Computed values

According to PBE, Co₃CrTi₂ (space group P6₃/mmc, #194) has a total spin moment of 0.01 μB/formula unit. According to r2SCAN, EuMg2 (space group P6/mmm) (remark: other calculations of this phase find no net moment) has a total spin moment of 7.52 μB/formula unit. According to r2SCAN, Mn₂N₃P (space group Cmc2₁, #36) has a total spin moment of 0.00 μB/formula unit. At the r2SCAN level, Fe₃Sn (space group P6₃/mmc, #194) shows a total spin moment of 7.56 μB/formula unit. According to r2SCAN, AuCo₂Te₄ (space group Fd3̄m, #227) has a total spin moment of 0.00 μB/formula unit. According to r2SCAN, CaO₁₄Si₄Ta₂ (space group Pmc2₁, #26) has a total spin moment of 0.00 μB/formula unit. According to r2SCAN+rVV10, Cs₂CuMoS₄ (space group Fddd, #70) has a total spin moment of 0.00 μB/formula unit. According to r2SCAN, LiO₃P (space group P4₁22, #91) has a total spin moment of 0.00 μB/formula unit. At the r2SCAN level, Ag₂CoCs₂MgS₄ (space group C222, #21) (remark: another spin order may be lower) shows a total spin moment of 3.0 μB/formula unit. At the r2SCAN level, Si₂Ta (space group I4/mmm, #139) shows a total spin moment of 0.00 μB/formula unit. According to r2SCAN, Nb₂O₆Ti (space group Pmn2₁, #31) has a total spin moment of 0.00 μB/formula unit. According to PBEsol, FeNiSi (space group Pnma) has a total spin moment of 1.49 μB/formula unit. At the r2SCAN+rVV10 level, MgZnS2 (space group I-42d) shows a total spin moment of 0.00 μB/formula unit. At the r2SCAN level, B₆W (space group Pmm2, #25) shows a total spin moment of 0.00 μB/formula unit. At the r2SCAN+rVV10 level, La₅RhSb₂ (space group Pnma, #62) (remark: the magnetic order is undecided) shows a total spin moment of 0.20 μB/formula unit. According to r2SCAN, CsCl-type InPd has a total spin moment of 0.00 μB/formula unit. At the r2SCAN+rVV10 level, Ga₄Se₄SnTe (space group R3m, #160) shows a total spin moment of 0.00 μB/formula unit. At the HSE06 level, Cs₃F₆Y (space group I4/mmm, #139) shows a total spin moment of 0.00 μB/formula unit. According to r2SCAN+rVV10, CuInTe₄Zr (space group Cm, #8) has a total spin moment of 0.00 μB/formula unit. At the PBE level, BaCr₂O₄ (space group Fd3̄m, #227) shows a total spin moment of 6.00 μB/formula unit. According to r2SCAN, Sr2C2O (space group Pnma) has a total spin moment of 0.00 μB/formula unit. At the r2SCAN level, Cu3HfO5 (space group C2) shows a total spin moment of 0.00 μB/formula unit. According to r2SCAN, CaSe₄Y₂ (space group P2/m, #10) has a total spin moment of 0.00 μB/formula unit. At the PBEsol level, Ca₃FeRuSe₈ (space group R3m, #160) (remark: another spin order may be lower) shows a total spin moment of 3.53 μB/formula unit.